TlCuZnSe2 (I-4m2) was studied in r2SCAN, where its cell volume V equals 224.3 Å³ and its number of atoms in the cell equals 10. rocksalt LiCl was studied in PET-MAD (a learned potential that was trained on r2SCAN), at its own relaxed structure and not DFT's, where its cell volume V (8 atoms) equals 134.2 Å³ and its volume per atom equals 16.78 Å³. MgAl2Se3S (Cm) was studied in TM, where its cell volume V (Z = 2) equals 332.6 Å³ and its volume per atom equals 23.76 Å³. Within r2SCAN, Na5Cu3O6 (C2) is found to have a cell volume V (28 atoms) of 380.2 Å³ and a volume per atom of 13.58 Å³. CoPtGeSi (Pmn2_1) was studied in r2SCAN, where its cell volume V equals 112.0 Å³ and its number of formula units Z equals 2. Within r2SCAN+rVV10, BaBiAuO2 (Cmcm) is found to have a cell volume V of 440.2 Å³ and a number of formula units Z of 4. Within WC, InAgZn (P-6m2) is found to have a cell volume V (Z = 1) of 56.55 Å³. Ge7STe6 (R-3m) was studied in r2SCAN, where its cell volume V (hexagonal axes) equals 1073 Å³ and its number of formula units Z equals 3. Cs2SiSe4 (C2/m) was studied in r2SCAN, where its cell volume V equals 1023 Å³ and its number of atoms in the cell equals 28. Within PET-MAD-S 1.6 (machine-learned potential), Li4BN2Cl (P4/mmm) is found to have a cell volume V (8 atoms) of 138.1 Å³ and a volume per atom of 17.26 Å³. Within HSE06, MgSeS (Cm) is found to have a cell volume V of 135.5 Å³ and a number of atoms in the cell of 6. CuC2N3 (Cmcm) was studied in r2SCAN+D3(BJ), where its cell volume V (Z = 4) equals 308.1 Å³ and its volume per atom equals 12.84 Å³.